{"compound": "MnNb3C", "space_group": "P4/nmm", "method": "DFT-r2SCAN", "remark": "the magnetic order is undecided", "magnetic moment [μB per formula unit]": 0.33}
{"compound": "Sr-åkermanite (Sr2MgSi2O7)", "space_group": "P-421m", "method": "DFT-r2SCAN", "magnetic moment [μB per formula unit]": 0.00}
{"compound": "MnRh", "space_group": "P4/mmm", "method": "WC", "remark": "not the ground state", "magnetic moment [μB per formula unit]": 1.13}
{"compound": "Al12CaSi4O27", "space_group": "P-3", "method": "r2SCAN+rVV10", "magnetic moment [μB per formula unit]": 0.00}
{"compound": "NpYSb2", "space_group": "P4/mmm", "method": "PBEsol+SOC", "remark": "another spin order may be lower", "magnetic moment [μB per formula unit]": 3.44}
{"compound": "Na4CuCl5", "space_group": "C2/m", "method": "DFT-r2SCAN", "magnetic moment [μB per formula unit]": 0.00}
{"compound": "Th2O2S", "space_group": "I4/mmm", "method": "DFT-r2SCAN", "magnetic moment [μB per formula unit]": 0.73}
{"compound": "AcVO4", "space_group": "I41/amd", "method": "DFT-r2SCAN", "magnetic moment [μB per formula unit]": 0.00}
{"compound": "Al2Ta2Zr2HfSi", "space_group": "Cmcm", "method": "DFT-r2SCAN", "magnetic moment [μB per formula unit]": 0.00}
{"compound": "Nb3ScO9", "space_group": "C2/c", "method": "DFT-r2SCAN", "magnetic moment [μB per formula unit]": 0.00}
{"compound": "VS3", "space_group": "P-1", "method": "HSE06+D3(BJ)", "magnetic moment [μB per formula unit]": 0.00}
{"compound": "SnTa2MoSe3S3", "space_group": "P63", "method": "DFT-r2SCAN", "magnetic moment [μB per formula unit]": 0.00}